{"compound": "Au3 Br1 Cl2 Cs6", "space_group": "C2/m", "method": "r²SCAN+rVV10", "distance to the convex hull [meV atom⁻¹]": 78, "cohesive energy of the solid [eV per atom]": 2.89, "crystal density [g/cm^3]": 4.79, "spin-orbit-corrected formation energy per atom [eV per atom]": -1.173}
{"compound": "C₁₁H₁₁Fe₂NO₇S₂", "space_group": "P1̄", "method": "r²SCAN+rVV10", "distance to the convex hull [meV atom⁻¹]": 298, "cohesive energy of the solid [eV per atom]": 4.86, "crystal density [g/cm^3]": 1.91}
{"compound": "Ba1 Ho1 Li1 S3", "space_group": "Cmcm", "method": "r²SCAN", "remark": "4f levels left out", "distance to the convex hull [meV atom⁻¹]": 0.0, "crystal density [g/cm^3]": 4.78}
{"compound": "LiGaSi₂O₆ clinopyroxene", "space_group": "C2/c", "method": "r²SCAN", "distance to the convex hull [meV atom⁻¹]": 13, "cohesive energy of the solid [eV per atom]": 5.79, "crystal density [g/cm^3]": 3.74}
{"compound": "Br6 Ca1 Pb1 Sr1", "space_group": "P4₂nm", "method": "r²SCAN+rVV10", "distance to the convex hull [meV atom⁻¹]": 45, "cohesive energy of the solid [eV per atom]": 3.67, "crystal density [g/cm^3]": 4.13, "spin-orbit-corrected formation energy per atom [eV per atom]": -1.845}
{"compound": "Cs1 Cu3 Lu2 Se5", "space_group": "Cmcm", "method": "r²SCAN", "distance to the convex hull [meV atom⁻¹]": 14, "cohesive energy of the solid [eV per atom]": 4.32, "crystal density [g/cm^3]": 6.99}
{"compound": "Ir1 N1 Sr6", "space_group": "C2/m", "method": "r²SCAN+rVV10", "distance to the convex hull [meV atom⁻¹]": 93, "cohesive energy of the solid [eV per atom]": 3.28, "crystal density [g/cm^3]": 4.06, "spin-orbit-corrected formation energy per atom [eV per atom]": -0.257}
{"compound": "Li4 O6 Ru1 Tc1", "space_group": "C2", "method": "r²SCAN", "distance to the convex hull [meV atom⁻¹]": 6, "cohesive energy of the solid [eV per atom]": 4.85, "crystal density [g/cm^3]": 5.06}
{"compound": "Mg1 O8 Sc2 V2", "space_group": "C2", "method": "r²SCAN+U", "distance to the convex hull [meV atom⁻¹]": 83, "crystal density [g/cm^3]": 3.48}
{"compound": "C22H18CoN2O10", "space_group": "P-1", "method": "r²SCAN+rVV10", "distance to the convex hull [meV atom⁻¹]": 185, "cohesive energy of the solid [eV per atom]": 5.23, "crystal density [g/cm^3]": 1.86}
{"compound": "Be3 F9 K1 Ni1", "space_group": "P6̄c2", "method": "r²SCAN+U", "distance to the convex hull [meV atom⁻¹]": 0.0, "crystal density [g/cm^3]": 2.76}
{"compound": "Cs3SbTe4", "space_group": "I-43m", "method": "r²SCAN+rVV10", "distance to the convex hull [meV atom⁻¹]": 37, "cohesive energy of the solid [eV per atom]": 2.73, "crystal density [g/cm^3]": 4.60, "spin-orbit-corrected formation energy per atom [eV per atom]": -0.843}